NbSi2 on CdSe(0001) / r²SCAN / interface energy: 1.53 J m-2